We ran PBEsol on kotulskite (PdTe) in P6_3/mmc, hexagonal and found that its DOS within ~0.2 eV of E_F is 0.488 states/eV per atom, its average Fermi velocity is 6.029 10⁵ m/s, its direction-averaged ω_p is 5.924 eV, its intraband plasma frequency ω_p (E ∥ ab) is 5.432 eV, its Drude ħω_p (c-axis component) is 6.802 eV and its (ρλ)_avg over directions is 9.406 10⁻¹⁶ Ω m².

We ran r²SCAN on ZrC2 in P6/mmm (on the lattice of ZrB2) and found that its DOS within ~0.2 eV of E_F is 0.307 states/eV per atom and its average Fermi velocity is 8.365 10⁵ m/s.